1. Fe5Ni (P4/mmm): r2SCAN 450 nm reflectance 56 %, 550 nm reflectance 56 %, 633 nm reflectance 58 %, 650 nm reflectance 58 %
2. Ca4IrIn (C2/c): r2SCAN 450 nm reflectance 42 %, 550 nm reflectance 53 %, 633 nm reflectance 62 %, 650 nm reflectance 62 %